Q: What does HSE06 give for the yttrium bismuth sulfide YBi3S6 [R-3, no. 148] (remark: with a gap too narrow to bar tunnelling)?
A: The drain-induced barrier lowering (DIBL) of the n-channel transistor is 215 mV/V and the SS (nFET) is 93 mV per decade.